With PET-OMAD-S (machine-learned potential), we obtain for LaPdZnPb2 (space group I-4m2) a cell volume V (Z = 2) of 241.4 Å³ and a volume per atom of 24.14 Å³.
Calculations on InAl4AsP4 (space group Imm2) with r2SCAN yield a cell volume V of 437.1 Å³ and a number of atoms in the cell of 20.